{"formula": "Pt2NiAg(11-20) surface", "sg": "#166", "case": "6.8 Å film", "xc": "DFT-r2SCAN", "work function [eV]": 4.61}